## Cu2Al2Se3S (C2)
HSE results
lattice thermal conductivity in its best direction at 300 K by the Boltzmann equation in HSE06: 5.74 W/(m K)

## SiSeS (P21/c), temperature: 300
HSE06+D3 results
lattice thermal conductivity in its best direction at 300 K by the Boltzmann equation in HSE06: 7.45 W/(m K)
mean lattice thermal conductivity with one isotope of each element at 300 K by the Boltzmann equation in HSE06: 4.53 W/(m K)
share of the heat-carrying phonons' scattering that is by four-phonon collisions at 300 K by the Boltzmann equation in HSE06: 9.4 %
free path beyond which half of the heat is carried at 300 K by the Boltzmann equation in HSE06: 35.9 nm
lattice thermal conductivity along a at 300 K by the Boltzmann equation in HSE06: 1.85 W/(m K)
lattice thermal conductivity along b at 300 K by the Boltzmann equation in HSE06: 3.98 W/(m K)

## SrPbDyTaO6 (P21/c), temperature: 300
HSE results
lattice thermal conductivity in its best direction at 300 K by the Boltzmann equation in HSE06: 1.51 W/(m K)
mean lattice thermal conductivity with one isotope of each element at 300 K by the Boltzmann equation in HSE06: 1.39 W/(m K)
share of the heat-carrying phonons' scattering that is by four-phonon collisions at 300 K by the Boltzmann equation in HSE06: 10.6 %
free path beyond which half of the heat is carried at 300 K by the Boltzmann equation in HSE06: 14.6 nm
lattice thermal conductivity along a at 300 K by the Boltzmann equation in HSE06: 1.36 W/(m K)
lattice thermal conductivity along b at 300 K by the Boltzmann equation in HSE06: 1.36 W/(m K)

## zinc antimonate (P42/mnm)
HSE results
lattice thermal conductivity in its best direction at 300 K by the Boltzmann equation in HSE06: 19.91 W/(m K)

## Al4As2O9 (Pbam), temperature: 300
HSE results
lattice thermal conductivity in its best direction at 300 K by the Boltzmann equation in HSE06: 20.64 W/(m K)
mean lattice thermal conductivity with one isotope of each element at 300 K by the Boltzmann equation in HSE06: 16.22 W/(m K)
share of the heat-carrying phonons' scattering that is by four-phonon collisions at 300 K by the Boltzmann equation in HSE06: 3.0 %
free path beyond which half of the heat is carried at 300 K by the Boltzmann equation in HSE06: 97.5 nm
lattice thermal conductivity along a at 300 K by the Boltzmann equation in HSE06: 12.27 W/(m K)
lattice thermal conductivity along b at 300 K by the Boltzmann equation in HSE06: 15.52 W/(m K)